Simulation summary

Within DFT (r2SCAN), FeIrO$_{4}$ (space group Cmmm, orthorhombic) is found to have a magnetic moment of 3.11 μB per formula unit. Within DFT (r2SCAN), Li2ThF6 (space group Fm-3m) is found to have a magnetic moment of 0.00 μB per formula unit. Zr4V3Fe3W2 (space group R-3m) was studied in DFT (PBEsol) (remark: another spin order may be lower), where its magnetic moment equals 2.24 μB per formula unit. Within DFT (PBE), MoB (space group I4$_{1}$/amd, tetragonal) is found to have a magnetic moment of 0.00 μB per formula unit. BiAl(BO₃)₂ (space group R3̄, No. 148) was studied in r2SCANh, where its magnetic moment equals 0.00 μB per formula unit. Within r2SCAN+rVV10, Nb$_{3}$MnP$_{4}$ (space group Amm2, orthorhombic) is found to have a magnetic moment of 0.00 μB per formula unit. Within r2SCAN+SOC, ScNb2Mn3 (space group P4/mmm) (remark: doubtful: the cells may be in different spin or electronic states, so their differences needn't come from the stated change) is found to have a magnetic moment of 3.35 μB per formula unit. Within DFT (r2SCAN), VW$_{4}$Pb (space group I4/mmm, tetragonal) (remark: the magnetic order is undecided) is found to have a magnetic moment of 0.00 μB per formula unit. Within r2SCAN+rVV10, Zr2Ni2GaSb (space group R3m) is found to have a magnetic moment of 0.00 μB per formula unit. Within DFT (r2SCAN), NaCaN (space group P4/nmm, tetragonal) is found to have a magnetic moment of 0.00 μB per formula unit. Fe6Co (space group R-3m) was studied in rVV10, where its magnetic moment equals 15.74 μB per formula unit. Within DFT (r2SCAN), Pd$_{2}$NiF$_{8}$ (space group C2/m, monoclinic) (remark: not the ground state; doubtful) is found to have a magnetic moment of 2.28 μB per formula unit. Within DFT (PBEsol), CeReIn$_{5}$ (space group P4/mmm, tetragonal) (remark: another spin order may be lower) is found to have a magnetic moment of 0.65 μB per formula unit. KSr3Ir2Ta2O12 (space group P42/n) was studied in DFT (r2SCAN), where its magnetic moment equals 1.0 μB per formula unit. Bi$_{14}$CrO$_{24}$ (space group P1, triclinic) was studied in DFT (r2SCAN), where its magnetic moment equals 0.00 μB per formula unit. BeCdSi$_{2}$P$_{4}$ (space group I-4, tetragonal) was studied in DFT (r2SCAN), where its magnetic moment equals 0.00 μB per formula unit.